DFT results

HgGeSe in Pmn2_1
functional: r²SCAN+rVV10
me*: 0.24 m_e

BiGeSbO6 in P-31c, at 300 kelvin
functional: r2SCAN
median phonon MFP for thermal transport: 20 nm
median group speed of heat-conducting phonon modes: 2.4 km/s
median τph (heat carriers): 10 ps

sapphire (Al2O3), pair made of a F dopant on an O site and the O self-interstitial
functional: PBE0
remark: the host may rearrange around F_O–O_i(+1); F_O–O_i(-1) has rearranged away from the named sites
(+1/−1) transition level above the valence band: 3.04 eV

Zn2MgO3 in Imm2, small electron polaron
functional: r2SCAN
remark: no self-trapped carrier was found
energy gain upon self-trapping: 0.00 eV

NbTaSi4P8 in Pm
functional: r²SCAN+D4
formation enthalpy: -0.39 eV per atom

zinc-blende Si0.5Ge0.5, pair made of the Si vacancy and an interstitial O atom, alloy with ordered site occupancy
functional: HSE06
remark: v_Si–O_i(-1) can rearrange into a lower defect; v_Si–O_i(-2) can rearrange into a lower defect
(−1/−2) double acceptor level above the valence band: 0.86 eV
(−1/−2) double acceptor level below the conduction band: 0.24 eV

ScAgTe3 in P2_1/m
functional: r²SCAN+rVV10
real permittivity ε′ at 633 nm: 15
absorptive part ε2 of the complex permittivity for 633 nm light: 8.8

CrMnSb2O8 in Cmmm, at 600 kelvin
functional: r²SCAN+U
median vg of heat-carrying phonons along the κ_max direction: 3.4 km/s
median heat-carrier lifetime in the most thermally conductive direction: 3.0 ps